compound & space group & theory & mean linear thermal expansion at 300 K in the full quasi-harmonic approximation by HSE06 [10⁻⁶/K] \\
\hline
tetragonal HfGeO4 & I41/a & fully quasi-harmonic phonons in HSE06 (with r2SCAN's k-mesh correction) & 4.8 \\